* Zr<sub>5</sub>HfN<sub>5</sub> (C2/m): r²SCAN unit cell volume 287.8 Å³, number of formula units Z 2
* BiVO<sub>3</sub> (Pm-3m): SCAN (remark: not the ground state) unit cell volume (Z = 1) 58.28 Å³
* barium diselenide (C2/c): r2SCAN+rVV10 unit cell volume 395.6 Å³, number of formula units Z 4, volume per atom 32.97 Å³
* titanium orthosilicate (P2): GGA-PBEsol unit cell volume (Z = 3) 295.0 Å³
* Ir<sub>2</sub>RuB<sub>2</sub> (P6<sub>3</sub>/mmc): r²SCAN unit cell volume 111.7 Å³, number of formula units Z 2
* PdCaTeO<sub>6</sub> (P312): r2SCAN+D3(BJ)-ATM unit cell volume 115.4 Å³, number of atoms in the cell 9
* InZnPdLi (F-43m): r²SCAN unit cell volume (Z = 4) 250.4 Å³
* Nb12RuAu3 (Pmmm): r²SCAN unit cell volume 281.1 Å³, number of formula units Z 1